Calculated properties

Compound; Space group; Theory; Result
BaAu4Zn2; I4/mmm; DFT-r2SCAN; "ε_2^inter(0.5 eV) 56; ε_2^inter(0.75 eV) 33; ε_2^inter(1 eV) 29; ε_2^inter(1.25 eV) 30; ε_2^inter(1.5 eV) 24; ε_2^inter(2 eV) 25"
La2Pt3AgAs4; P-4m2; DFT-r2SCAN; "ε_2^inter(3 eV) 13; ε_2^inter(5 eV) 8.3"
LaMgPd4; F-43m; DFT-r2SCAN; "ε_2^inter(3 eV) 11; ε_2^inter(5 eV) 9.2"
Ga2Mg5Sr; Immm, no. 71; DFT-r2SCAN; "ε_2^inter(3 eV) 12; ε_2^inter(5 eV) 2.2"
ScYLa2O; P4/mmm, no. 123; r2SCAN+rVV10; "ε_2^inter(3 eV) 8.1; ε_2^inter(5 eV) 4.4"
La2PSe; Pmmn, no. 59; r2SCAN+rVV10; "ε_2^inter(0.5 eV) 23; ε_2^inter(0.75 eV) 4.0; ε_2^inter(1 eV) 1.2; ε_2^inter(1.25 eV) 0.59; ε_2^inter(1.5 eV) 0.42; ε_2^inter(2 eV) 0.98"
Rh3SnH; Pm-3m; DFT-r2SCAN; "ε_2^inter(3 eV) 17; ε_2^inter(5 eV) 4.9"
Rh4MgSc; F-43m, no. 216; DFT-r2SCAN; "ε_2^inter(3 eV) 13; ε_2^inter(5 eV) 6.8"
Ni2Zr3Hf2; C2/m, no. 12; DFT-r2SCAN; "ε_2^inter(3 eV) 13; ε_2^inter(5 eV) 8.7"
Sc2Y; Cmcm, no. 63; DFT-r2SCAN; "ε_2^inter(0.5 eV) 23; ε_2^inter(0.75 eV) 29; ε_2^inter(1 eV) 28; ε_2^inter(1.25 eV) 25; ε_2^inter(1.5 eV) 20; ε_2^inter(2 eV) 19"
AgHf2; I4/mmm, no. 139; DFT-r2SCAN; "ε_2^inter(3 eV) 20; ε_2^inter(5 eV) 6.1"
V9Nb2Zr; R-3m, no. 166; DFT-r2SCAN; "ε_2^inter(3 eV) 22; ε_2^inter(5 eV) 10"
Sn2Ti5P2; Cmce, no. 64; DFT-r2SCAN; "ε_2^inter(3 eV) 14; ε_2^inter(5 eV) 12"
La2IrAgZn4; Amm2; DFT-r2SCAN; "ε_2^inter(0.5 eV) 86; ε_2^inter(0.75 eV) 44; ε_2^inter(1 eV) 36; ε_2^inter(1.25 eV) 32; ε_2^inter(1.5 eV) 25; ε_2^inter(2 eV) 19"
SnPtTe4; P2/m, no. 10; r2SCAN+rVV10; "ε_2^inter(3 eV) 11; ε_2^inter(5 eV) 7.4"
AuMg2Sc; P4mm, no. 99; DFT-r2SCAN; "ε_2^inter(0.5 eV) 44; ε_2^inter(0.75 eV) 37; ε_2^inter(1 eV) 37; ε_2^inter(1.25 eV) 31; ε_2^inter(1.5 eV) 29; ε_2^inter(2 eV) 17"
InHf4MgN2; P-6m2, no. 187; DFT-r2SCAN; "ε_2^inter(3 eV) 11; ε_2^inter(5 eV) 6.4"
Sn4Ca; Imma, no. 74; DFT-r2SCAN; "ε_2^inter(3 eV) 10; ε_2^inter(5 eV) 4.3"
ZnAu4Ag2; Cmmm, no. 65; DFT-r2SCAN; "ε_2^inter(3 eV) 5.5; ε_2^inter(5 eV) 4.2"
Ga9Zn2Ca3; Immm, no. 71; DFT-r2SCAN; "ε_2^inter(0.5 eV) 93; ε_2^inter(0.75 eV) 53; ε_2^inter(1 eV) 38; ε_2^inter(1.25 eV) 26; ε_2^inter(1.5 eV) 25; ε_2^inter(2 eV) 31"
Au3Ag2La2; Cmcm, no. 63; DFT-r2SCAN; "ε_2^inter(3 eV) 8.3; ε_2^inter(5 eV) 6.9"
Sc6Te3Se2S; C2/m, no. 12; DFT-r2SCAN; "ε_2^inter(3 eV) 6.3; ε_2^inter(5 eV) 7.8"
In4Mg2ScSr; R-3m, no. 166; DFT-r2SCAN; "ε_2^inter(0.5 eV) 46; ε_2^inter(0.75 eV) 24; ε_2^inter(1 eV) 30; ε_2^inter(1.25 eV) 31; ε_2^inter(1.5 eV) 33; ε_2^inter(2 eV) 25"
Tm2AlSi2; Immm; DFT-r2SCAN; "ε_2^inter(3 eV) 16; ε_2^inter(5 eV) 9.9"